formula  space group  functional  result
orthorhombic Ti6NbNi5  Cmmm  r²SCAN  unit-cell volume (24 atoms) 334.6 Å³
tetragonal CaLaAgCd  P4mm  r²SCAN  unit-cell volume (4 atoms) 110.9 Å³; volume per atom 27.72 Å³
L12 VRh3  -  SCAN  unit-cell volume (4 atoms) 52.84 Å³
monoclinic Rb2Hf3O6(O2)  P21/m  HSE  unit-cell volume (26 atoms) 405.9 Å³
RaSe2  C2/c  r2SCAN+rVV10  unit-cell volume 425.6 Å³; number of atoms in the cell 12
rhombohedral Cd6Au  R-3  r²SCAN  unit-cell volume (hexagonal axes) 450.2 Å³; number of formula units Z 3
AgSbCl6  R-3  r2SCAN+rVV10  unit-cell volume (hexagonal axes) 595.4 Å³; number of atoms in the cell 24
hexagonal Ba5Al5Pb  P-6m2  r²SCAN  unit-cell volume 360.6 Å³; number of formula units Z 1
orthorhombic niobium carbide  Cmcm  RPBE  unit-cell volume 101.2 Å³; number of formula units Z 4; volume per atom 12.65 Å³
monoclinic Ta7Se2S  C2/m  r2SCAN+rVV10  unit-cell volume (60 atoms) 1074 Å³
rhombohedral TiTlBr6  R-3  optB88-vdW  unit-cell volume (hexagonal axes, Z = 3) 733.5 Å³
orthorhombic Tl2MnFe2S5  Imm2  r²SCAN  unit-cell volume (20 atoms) 451.2 Å³; volume per atom 22.56 Å³
triclinic Na4Bi2O5  P-1  r²SCAN  unit-cell volume 343.6 Å³; number of atoms in the cell 22; volume per atom 15.62 Å³
triclinic Au2SnMoS6  P1  r2SCAN+rVV10  unit-cell volume (Z = 8) 1769 Å³; volume per atom 22.11 Å³
triclinic FeNiMn4O8  P1  PBE+U  unit-cell volume 158.1 Å³; number of atoms in the cell 14
trigonal BaTb2Ir6  P-3m1  r²SCAN  unit-cell volume (Z = 2) 336.8 Å³; volume per atom 18.71 Å³